First-principles data

Task: estimate the DFT-r2SCAN result for Ti₂ReIn (No. 225).
Answer: shear modulus G 65 GPa and Young's modulus E 174 GPa

Task: estimate the DFT-r2SCAN result for SmMn₂Ge₂ (No. 139).
Answer: maximum atomic-sphere spin moment excluding 4f moments 3.59 μB

Q: What does DFT-r2SCAN give for Cu₅In (No. 12) (biaxial ε∥ = +3%, (001) plane) (remark: without LO-TO splitting)?
A: The top zone-centre optical mode is 234 1/cm.

Q: What does DFT-r2SCAN give for Nb₂VAlB₈ (No. 191)?
A: The Im ε_inter at ħω = 0.5 eV is 63, the Im ε_inter at ħω = 0.75 eV is 37, the Im ε_inter at ħω = 1 eV is 24, the Im ε_inter at ħω = 1.25 eV is 26, the Im ε_inter at ħω = 1.5 eV is 25 and the Im ε_inter at ħω = 2 eV is 20.

Task: estimate the DFT-HSE06 result for Fe₂V₂O₇ (No. 12).
Answer: theoretical smallest direct band-gap energy Eg,dir 1.38 eV

Task: estimate the r²SCAN with HSE06 band edges result for a N substitutional on O in AuAsO₄ (No. 15) (8f site at (0.02, 0.23, 0.07)).
Answer: emission bandwidth at room temperature for hole capture by a center of charge -1 0.62 eV

Task: estimate the PET-OMAD-S (machine-learned potential) result for In₄AlSb₃P₂ (No. 8).
Answer: bulk modulus B 51 GPa

Task: estimate the DFT-r2SCAN result for the (01-12) surface of BaBAsO5 (P3121).
Answer: surface energy σ 0.70 J m⁻²